With r²SCAN with HSE06 band edges, we obtain for a substitutional Mg impurity at the Ga site in Ga2SiSe (space group I-42d) a number of unpaired electrons (q = 0) of 1 and a number of unpaired electrons (q = -1) of 0.00.
Calculations on electrons in the conduction band of NaZnSiO4H (space group P212121) with HSE06 + spin-orbit coupling yield a Seebeck coefficient α for a doping density of 1e+18/cm³ at 900 K of -535 μV/K, a Seebeck coefficient α for a doping density of 1e+19/cm³ at 900 K of -339 μV/K and a Seebeck coefficient α for a doping density of 1e+20/cm³ at 900 K of -156 μV/K.
Calculations on ZnNb5 (space group Cmmm) with DFT-r2SCAN yield an imaginary part of the interband dielectric function at 3 eV of 19 and an imaginary part of the interband dielectric function at 5 eV of 13.
With diffusion Monte Carlo on cohesion (with LDA's fixed nodes, against r²SCAN), we obtain for SrLi2SiS4 (space group I-42m) a cohesive energy correction ΔE_coh from diffusion quantum Monte Carlo of -0.02 eV per atom.
With r²SCAN+rVV10, we obtain for amorphous germanium-antimony-selenium-sulfur (27 at.% Ge, 25 at.% Sb, 24 at.% Se and 24 at.% S) (remark: a learned potential made the glass; this method failed its lab check; its conductivities tend to be low) an Allen-Feldman thermal conductivity at 600 K of 0.171 W/m·K.
Calculations on ordered Ge0.5Si0.5PH (space group Cm) with DFT-r2SCAN yield a ΔE_f of -0.05 eV per atom.
Calculations on Hf3Sc (space group P63/mmc) with DFT-r2SCAN yield an electric field gradient V_zz at Sc of 1.96 ×10²¹ V/m², a η_Q(Sc) of 0.00, an abs(C_Q) for Sc of 10.4 MHz, a position of the highest-frequency peak in the scandium NQR spectrum of 2.23 MHz, an electric field gradient V_zz at Hf of 11.5 ×10²¹ V/m² and a η_Q(Hf) of 0.57.
With HSE06 + spin-orbit coupling, we obtain for In0.5625Ga0.4375As/In0.75Al0.25As0.75Sb0.25 on In0.625Al0.375As(001) an E_c(In0.75Al0.25As0.75Sb0.25) - E_c(In0.5625Ga0.4375As) of 0.261 eV, an E_v(In0.5625Ga0.4375As) - E_v(In0.75Al0.25As0.75Sb0.25) of -0.224 eV, a theoretical band gap E_g of In0.5625Ga0.4375As of 0.540 eV and a theoretical band gap E_g of In0.75Al0.25As0.75Sb0.25 of 0.577 eV.
Calculations on V2Fe2O7 (space group C2/m) with r²SCAN+U yield an electric field gradient V_zz at Fe of 18.4 ×10²¹ V/m², a η_Q(Fe) of 0.24, an electric field gradient V_zz at V of 6.91 ×10²¹ V/m², a η_Q(V) of 0.26, an abs(C_Q) for V of 8.69 MHz and a position of the highest-frequency peak in the vanadium NQR spectrum of 1.85 MHz.
Calculations on Cd2As2PI (space group C2/c) with r²SCAN+rVV10 yield an average Bader volume per Cd atom of 20.8 Å³, an average Bader volume per As atom of 24.1 Å³, an average Bader volume per P atom of 23.1 Å³ and an average Bader volume per I atom of 40.4 Å³.
Calculations on InBa5Te6 (space group C2/m) with r²SCAN+rVV10 yield a hull distance of 92 meV per atom, an E_coh of 4.14 eV per atom, a mass density of 5.25 g/cc and a formation energy E_f calculated with spin–orbit coupling (SOC) of -1.737 eV per atom.
With r²SCAN+rVV10, we obtain for Cs3CO3F (space group R-3c) a mass density of 4.56 g/cc, an E_compound − E_competing phases of 11 meV per atom and an E_coh of 4.61 eV per atom.
Calculations on In7Pt2Sc (space group I4/mmm) with DFT-r2SCAN yield an electric field gradient V_zz at Sc of -1.01 ×10²¹ V/m², a η_Q(Sc) of 0.00, an abs(C_Q) for Sc of 5.37 MHz and a position of the highest-frequency peak in the scandium NQR spectrum of 1.15 MHz.
Calculations on Mg on Hf's site in monoclinic HfO2 (space group P21/c) with r²SCAN with HSE06 band edges (remark: further charges may be stable) yield a ZPL (e⁻ capture at q = -1) of 4.37 eV, a reorganization energy for electron capture by the q = -1 defect of 1.27 eV, an average phonon energy ⟨ħω⟩ for electron trapping at a defect of charge -1 of 51 meV, a Huang–Rhys factor (lower bound) for electron capture in the -1 charge state of 24.9, a classical electron capture barrier ΔE_b (initial charge -1) of 1.89 eV and a luminescence peak if a centre of charge -1 captures an electron radiatively of 3.10 eV.
Calculations on the (10-11) surface plane of Sr2NBr (space group R-3m) (outermost layer a half-occupied layer of Br, subsurface Sr, from the bulk band edges) with DFT-HSE06 yield a valence band maximum below the vacuum level of 3.92 eV.
Calculations on Ga4Ru2Zr3 (space group C2/m) with DFT-r2SCAN yield a bulk elastic modulus of 134 GPa.
Calculations on Na3NdB2O6 (space group P21/c) with DFT-r2SCAN yield a shortest B–O bond length of 1.36 angstrom, a shortest Na–O bond length of 2.23 angstrom and a shortest Nd–O bond length of 2.38 angstrom.
With DFT-r2SCAN, we obtain for tetragonal Na3PS4 (space group P-421c) a hull distance of 0.0 meV per atom, an E_coh of 3.36 eV per atom and a mass density of 2.22 g/cc. When Na3PS4 (cubic, I-43m) is measured, the density is 2.2 g/cm³ (approximate value).
With r²SCAN+rVV10, we obtain for ZnHfCaSb3 (space group P21/m) an abs(C_Q) for Hf of 608 MHz, a position of the highest-frequency peak in the hafnium NQR spectrum of 125 MHz, an electric field gradient V_zz at Zn of 2.07 ×10²¹ V/m², a η_Q(Zn) of 0.71, an abs(C_Q) for Zn of 6.09 MHz and a position of the highest-frequency peak in the zinc NQR spectrum of 1.69 MHz.
Calculations on a-B19.9Si13.4Ca5O61.7 with r²SCAN with HSE06's shift (remark: a learned potential made the glass) yield a theoretical Tauc bandgap E_g of 7.231 eV and a n at 633 nm of 1.511.
Calculations on R-3c Ga2O3(01-12) on F-43m LiZnN(110) with r²SCAN+rVV10 with HSE06 band edges yield an E_v(Ga2O3) - E_v(LiZnN) of -2.38 eV and an E_c(Ga2O3) - E_c(LiZnN) of 0.36 eV.
Calculations on Zn2Ti4CN (space group P-3m1) with DFT-r2SCAN yield a ρλ along the worst axis of 44.5 ×10⁻¹⁶ Ω m².
With DFT-r2SCAN, we obtain for the interface of Al(001) on GaAs(001), ending in As (remark: an idealized interface; this method failed its lab check on Si and Ge) a Schottky barrier height for electrons of 0.47 eV and a SBH for holes of 0.49 eV.
Calculations on PtBa2Li2O6 (space group R-3m) with DFT-r2SCAN yield a density of states at the Fermi level with spin-orbit coupling of 0.26 per eV per atom.
Calculations on rhombohedral LaCuO2 (01-12) covered by body-centered cubic W (100) with r²SCAN+rVV10 yield a shortest interfacial contact distance of 1.94 angstrom and an interface dipole Δ of 1.35 eV.
With r²SCAN+rVV10, we obtain for UAc2Cs2Se6 (space group C2/m) a magnetic moment per atom of 0.18 Bohr magnetons per atom.
With r²SCAN+rVV10, we obtain for TlRbSiTeSe2 (space group C2/m) a hull distance of 43 meV per atom, an E_coh of 3.37 eV per atom, a mass density of 5.06 g/cc and a formation energy E_f calculated with spin–orbit coupling (SOC) of -0.696 eV per atom.
Calculations on Sn4Mg3 (space group R-3m) with DFT-r2SCAN yield a ρλ along the worst axis of 8.84 ×10⁻¹⁶ Ω m².
With r²SCAN+rVV10 with HSE06 band edges, we obtain for a film of cubic HfPdSn (100) on rhombohedral Ca2AsI (10-14) an E_v(HfPdSn) - E_v(Ca2AsI) of 1.35 eV and an E_c(HfPdSn) - E_c(Ca2AsI) of -0.17 eV.
With DFT-r2SCAN, we obtain for RhMoNbTi (space group P4mm) a Ti 3d projected DOS at the Fermi level (states/eV per Ti atom) of 0.34, a Nb 4d projected DOS at the Fermi level (states/eV per Nb atom) of 0.35, a Mo 4d projected DOS at the Fermi level (states/eV per Mo atom) of 0.28 and a Rh 4d projected DOS at the Fermi level (states/eV per Rh atom) of 0.40.
With DFT-r2SCAN, we obtain for ZnRhScMg (space group F-43m) a mean atomic volume of 16.5 Å^3/atom.
With rev-vdW-DF2, we obtain for Zr2NI2 (space group P-3m1) a monolayer ionization potential of 3.72 eV, a net magnetic moment per unit area of a freestanding monolayer of 0 μB per nm², a theoretical band gap increase from bulk to freestanding monolayer of 0.00 eV and a vacuum level offset ΔE_vac between the two sides of an isolated layer of 0.00 eV.